Simulation summary

LiScSi in P-62m; DFT (r2SCAN); crystallographic density D_x 2.59 g cm⁻³; signed distance to the hull of all other phases (positive above) -9 meV atom⁻¹; atomisation energy per atom 4.03 eV per atom; D(E_F) 0.10 per eV per atom
BaCrMn3As3 in Cmme; DFT (r2SCAN); site magnetic moment (max.) 3.93 Bohr magnetons; magnetic polarization J 0.00 T; E(lowest non-FM order) − E(FM) -395 meV per magnetic atom
Ga23In13N36:Ba (30 nm thick); VASP (PBE+U); defect level position above E_v 0.9486 eV; nonradiative electron capture barrier 0.202 eV; log10(τ_SRH) -7.54 s
LuCu2Si2 in I4/mmm; DFT (r2SCAN); near-Fermi-level density of states (DOS, window half-width ≈ 0.2 eV) 0.188 states/eV per atom; orientationally averaged unscreened plasma frequency 4.840 eV; in-plane Drude plasma frequency 5.015 eV; intraband plasma frequency ω_p (E ∥ c) 4.470 eV; orientation-averaged ρλ product 18.45 10⁻¹⁶ Ω m²; resistivity–mean free path product in the basal plane 18.29 10⁻¹⁶ Ω m²